DFT results

* c-elemental silicon, pair made of a nickel interstitial and substitutional bismuth (Niᵢ–Bi_Si): HSE06 (+/0) donor level above the valence band 1.05 eV, (+/0) donor level below the conduction band 0.10 eV
* CaPt₄Au₈ (I4/mmm): r²SCAN average net Bader charge per Ca atom 1.55 e, average net Bader charge per Pt atom -0.19 e, average net Bader charge per Au atom -0.10 e
* Y4Co3Zn (Pmm2): r²SCAN Co–Co nearest-neighbor distance 2.26 Å, Co–Zn nearest-neighbor distance 2.48 Å, Y–Co nearest-neighbor distance 2.85 Å, Y–Zn nearest-neighbor distance 2.95 Å
* LaMg₂Pd₂Ga₂ (R3̄m): r²SCAN ρ × λ (worst axis) 21.2 ×10⁻¹⁶ Ω m²
* TiPdCu (Pnma): r²SCAN interband ε_2 at 0.5 eV 21, interband ε_2 at 0.75 eV 34, interband ε_2 at 1 eV 23, interband ε_2 at 1.25 eV 21, interband ε_2 at 1.5 eV 25, interband ε_2 at 2 eV 20
* Ca₂Pd₁₂P₇ (P3̄): r²SCAN R at λ = 450 nm 42 %, R at λ = 550 nm 51 %, R at λ = 633 nm 54 %, R at λ = 650 nm 54 %
* Sc2ZrAg6 (C2/m): r²SCAN volume per atom 19 Å³ per atom
* MnRh2Zn (P4/mmm): r²SCAN ρ × λ (worst axis) 15.6 ×10⁻¹⁶ Ω m²
* LaZn₂Al₂ (1 0 1) (I4/mmm), Zn-terminated, with Al beneath: r²SCAN displacement of surface zinc atoms away from the middle of the slab -0.03 Å
* CCTO (calcium copper titanium oxide): r²SCAN quadrupole asymmetry parameter for titanium 0.00, Ti quadrupolar coupling constant C_Q (absolute value) 4.27 MHz, Ti NQR frequency ν_NQR (highest line) 0.916 MHz, electric field gradient V_zz at O 3.42 ×10²¹ V/m², quadrupole asymmetry parameter for oxygen 0.93, O quadrupolar coupling constant C_Q (absolute value) 2.11 MHz
* CdBe₂Se₃ (Fdd2), antisite selenium on the cadmium sublattice (Se_Cd): DD-RSH-CAM (2+/+) double donor level above the valence band 0.42 eV, (2+/+) double donor level below the conduction band 3.42 eV, (+/0) donor level above the valence band 0.86 eV, (+/0) donor level below the conduction band 2.98 eV, (0/2−) transition level above the valence band 2.04 eV, (0/2−) transition level below the conduction band 1.81 eV
* Ga5As3S3 (Pmm2), Ga vacancy, site 1a at 0 0 0: r2SCAN with HSE06 band edges (2−/3−) triple acceptor level above the valence band 1.16 eV, (2−/3−) triple acceptor level below the conduction band 0.55 eV